Computed values

Task: estimate the r2SCAN result for Y3Pd3Zn (Cmcm).
Answer: electric field gradient (EFG) Vzz at zinc nuclei 7.54 ×10²¹ V/m², asymmetry parameter η of the Zn EFG tensor 0.26, abs(CQ) for Zn 22.3 MHz and highest Zn NQR frequency 6.59 MHz

Q: What does r2SCAN give for Fe₂Rh₃ (C2/m)?
A: The electric field gradient (EFG) Vzz at iron nuclei is -1.58 ×10²¹ V/m² and the asymmetry parameter η of the Fe EFG tensor is 0.53.

Q: What does r²SCAN+rVV10 give for CsMgCl3 (P63/mmc)?
A: The electric field gradient (EFG) Vzz at cesium nuclei is 3.53 ×10²¹ V/m², the asymmetry parameter η of the Cs EFG tensor is 0.00, the abs(CQ) for Cs is 0.293 MHz, the highest Cs NQR frequency is 0.063 MHz, the electric field gradient (EFG) Vzz at magnesium nuclei is -0.23 ×10²¹ V/m² and the asymmetry parameter η of the Mg EFG tensor is 0.00.

Task: estimate the r2SCAN result for NaTl(SeO₄)₂ (C2/m).
Answer: electric field gradient (EFG) Vzz at selenium nuclei -5.96 ×10²¹ V/m² and asymmetry parameter η of the Se EFG tensor 0.28